Calculated properties

1. SrGeSeO6 (P312): r2SCAN hole eff. mass (ab plane) 8.8 m_e, hole effective mass along [001] 6.8 m_e
2. ZnO, Sn dopant on a Zn site: PBE0 (2+/+) defect level above the top of the valence band 2.70 eV
3. Mg2ScWO6 (P1): r2SCAN+U upper limit of the energy barrier to polarisation reversal 81.3 meV atom⁻¹
4. Ni3B2 (C2/m): PBEsol density of states within about 0.4 eV of the Fermi energy 0.461 states/eV per atom
5. Fr3PuO4(OH)2·3H2O (C2/c): r2SCAN+U number of electrons in occupied 1s states per H atom 0.4, band center ε_1s − E_VBM of occupied H states -6.59 eV
6. Rh2ZnGa (Fm-3m): r2SCAN (remark: metallic, and in good metals electrons carry most of the heat) Pugh's ductility index (B/G) 2.18, longitudinal sound velocity 5.64 km s⁻¹, S-wave velocity V_S 3.01 km s⁻¹, average speed of sound 3.36 km s⁻¹, characteristic Debye temperature Θ 422 K, minimum lattice thermal conductivity κ_min 1.2 W m⁻¹ K⁻¹
7. Na4Ag3BaF12 (Im-3): r2SCAN ΔE_hull 0.0 meV atom⁻¹, cohesive energy 3.70 eV per atom, ρ_calc 4.64 g/cm^3
8. Rh5Zn (Cmmm): r2SCAN PDOS(E_F) of rhodium 4d orbitals per eV per atom of Rh 1.37, PDOS(E_F) of zinc 3d orbitals per eV per atom of Zn 0.036